Al3NiPt2 [I-42d, #122] | DFT-r2SCAN | formation energy: -0.71 eV per atom
PdPtSn2Ti2 [Pm, #6] | r²SCAN shifted to the HSE06 gap | calculated onset energy in excess of the band gap Eg: 0.60 eV | direct-transition absorption onset at α = 10 × 10⁴ cm⁻¹: 1.72 eV | direct optical absorption coefficient α at λ = 589 nm: 86 per μm | ideal solar cell efficiency η (thickness L = 0.5 μm, direct absorption): 18.1 %
CuGa6Pd2 [P-3m1, #164] | DFT-r2SCAN | N_4d(EF) of Pd in states/(eV·Pd atom): 0.16 | N_3d(EF) of Cu in states/(eV·Cu atom): 0.073 | N_4s(EF) of Ga in states/(eV·Ga atom): 0.065 | N_4p(EF) of Ga in states/(eV·Ga atom): 0.30
In3S6Y [P21/m, #11], Zr-on-Y substitution (ZrY), optimal growth conditions for forming the defect | r²SCAN with HSE06 band edges (remark: further charges may be stable) | charge-state +2 formation energy (EF at the VB maximum): -0.79 eV | charge-state +1 formation energy (EF at the VB maximum): -1.00 eV | charge-state 0 formation energy (EF at the VB maximum): 0.97 eV
ordered CdI0.5Br1.5 [C2/m, #12] | r²SCAN+rVV10 | EFG Vzz (I): 4.02 ×10²¹ V/m² | electric field gradient asymmetry η at the iodine nucleus: 0.52 | modulus of the iodine nuclear quadrupole coupling e²Qq/h: 66.8 MHz | highest nuclear quadrupole resonance frequency of iodine: 19.1 MHz
In2VF6 [P21/c] | r²SCAN+U | distance to the convex hull: 95 meV per atom | mass density: 4.26 g/cm^3
AgCY2 [R-3m, #166] | DFT-r2SCAN (remark: metallic, and in good metals electrons carry most of the heat) | Pugh's ductility index (B/G): 1.99 | longitudinal sound velocity vL: 4.61 km/s | shear wave velocity: 2.53 km/s | Debye sound velocity vD: 2.82 km/s | θ_Debye: 304 K | minimum lattice contribution to the thermal conductivity: 0.70 W/m·K
Fm-3m La(100) with a Fm-3m VH2(111) overlayer | r²SCAN+rVV10 | work of separation: 1.91 J m-2 | minimum atom–atom distance between film and substrate: 2.36 Å | CPD: 1.71 eV